PBEsol+DMFT gives Co2Ni2Cu3 (Imm2, orthorhombic) (at 16 GPa) a Sommerfeld coefficient of 99.89 mJ/(mol K²).
PBEsol+DMFT gives TaCoNiAl (R-3m, rhombohedral) (SL with (m, n) = (2, 2)) a Sommerfeld coefficient of 12.420 mJ/(mol K²).
PBEsol+DMFT gives Sc2PtPd (Fm-3m, cubic) a Sommerfeld coefficient of 5.824 mJ/(mol K²).
PBEsol+DMFT gives molybdenum monoarsenide (MoAs) (P6_3/mmc, hexagonal) a Sommerfeld coefficient of 3.022 mJ/(mol K²).
PBEsol+DMFT predicts that Pt3Ni5 (I-4m2) has a Sommerfeld coefficient of 68.904 mJ/(mol K²).
PBEsol+DMFT predicts that Nb2Cr3N5 (P-6m2, hexagonal) has a Sommerfeld coefficient of 29.77 mJ/(mol K²).
PBEsol+DMFT gives Mg3NiPd2 (P4/mmm, tetragonal) a Sommerfeld coefficient of 6.300 mJ/(mol K²).
PBEsol+DMFT predicts that nickel digermanide (NiGe2) (C2/m, monoclinic) (ε_[100] = +1.5%, uniaxial) has a Sommerfeld coefficient of 2.520 mJ/(mol K²).
PBEsol+DMFT gives Ti4GaCuZn6 (P2/c, monoclinic) (SL with (m, n) = (2, 2)) a Sommerfeld coefficient of 67.20 mJ/(mol K²).
PBEsol+DMFT gives Ti3Cu4 (I4/mmm, tetragonal) a Sommerfeld coefficient of 16.030 mJ/(mol K²).
PBEsol+DMFT gives CoNi5 (Cmmm, orthorhombic) a Sommerfeld coefficient of 141.42 mJ/(mol K²).
PBEsol+DMFT gives Ni3Tl2SeS (R3m) (on the lattice of Pd3Tl2SeS) a Sommerfeld coefficient of 20.286 mJ/(mol K²).
PBEsol+DMFT predicts that fct CoPt (applied [100]–[001] shear of +3.38%) has a Sommerfeld coefficient of 44.74 mJ/(mol K²).
PBEsol+DMFT gives Pt6Ni5Si (Cmmm, orthorhombic) a Sommerfeld coefficient of 85.15 mJ/(mol K²).
PBEsol+DMFT gives NbW2 (Cmmm, orthorhombic) a Sommerfeld coefficient of 3.030 mJ/(mol K²).
PBEsol+DMFT predicts that a ZrPd2Au(100) slab (I4/mmm, tetragonal) (t_film = 4.0 Å) has a Sommerfeld coefficient of 12.456 mJ/(mol K²).
PBEsol+DMFT predicts that a Ti4O5(001) slab (I4/m, tetragonal) (t_film = 4.1 Å) has a Sommerfeld coefficient of 10.242 mJ/(mol K²).
PBEsol+DMFT predicts that Ti2Co4IrPt (P4/mmm) (1 + 1 superlattice) has a Sommerfeld coefficient of 31.808 mJ/(mol K²).
PBEsol+DMFT gives TiRu7 (Fm-3m, cubic) a Sommerfeld coefficient of 24.272 mJ/(mol K²).
PBEsol+DMFT predicts that Fe2NiPdTe8 (C2/m) (on the lattice of Fe2PdPtTe8) has a Sommerfeld coefficient of 45.96 mJ/(mol K²).
PBEsol+DMFT predicts that W2VSi2Ge (Cmmm, orthorhombic) has a Sommerfeld coefficient of 10.878 mJ/(mol K²).
PBEsol+DMFT predicts that LaCo2Ga (P6_3/mmc, hexagonal) (using the LaPd2Ga cell parameters) has a Sommerfeld coefficient of 24.776 mJ/(mol K²).
PBEsol+DMFT predicts that Co7Pt (Fm-3m, cubic) (+3% isotropic strain within the (001) plane) has a Sommerfeld coefficient of 145.36 mJ/(mol K²).
PBEsol+DMFT gives a Ta5Fe(110) slab (P4/mmm, tetragonal) (t_film = 6.7 Å) a Sommerfeld coefficient of 23.928 mJ/(mol K²).
PBEsol+DMFT gives HfZrCo2Ni2Zn2 (P-4m2, tetragonal) a Sommerfeld coefficient of 18.720 mJ/(mol K²).
PBEsol+DMFT predicts that Ni2Se3 (R-3, rhombohedral) (-1% isotropic strain within the (0001) plane) has a Sommerfeld coefficient of 8.845 mJ/(mol K²).
PBEsol+DMFT gives Ca2CuO4 (I4/mmm, tetragonal) (using the Sr2CuO4 cell parameters) a Sommerfeld coefficient of 2.121 mJ/(mol K²).
PBEsol+DMFT gives Zr3RuLi2 (P4/mmm, tetragonal) a Sommerfeld coefficient of 19.458 mJ/(mol K²).
PBEsol+DMFT gives RuAg3 (P-6m2) a Sommerfeld coefficient of 14.116 mJ/(mol K²).
PBEsol+DMFT predicts that ScV2 (P6/mmm, hexagonal) has a Sommerfeld coefficient of 9.000 mJ/(mol K²).
PBEsol+DMFT gives Al2HfVN4 (R3m, rhombohedral) a Sommerfeld coefficient of 6.256 mJ/(mol K²).
PBEsol+DMFT predicts that TiZn2Sb (I-4m2, tetragonal) has a Sommerfeld coefficient of 5.544 mJ/(mol K²).